formula  space group  theory  direction-averaged linear CTE at 300 K (MLIP) [ppm/K]  average Grüneisen parameter at 300 K from a machine-learning potential  constant-volume temperature derivative of pressure at 300 K from a machine-learned force field [MPa/K]  lattice thermal expansion coefficient (1/a)(da/dT) at 300 K with an ML potential [ppm/K]  α_b (300 K, MLIP) [ppm/K]  thermal expansion coefficient along the c axis at 300 K from a machine-learned potential [ppm/K]
LiLaMg2  F-43m  a learned potential, quasi-harmonic to first order, on a structure that the potential relaxed and DFT didn't  21.5  1.29  1.97  21.5  21.5  21.5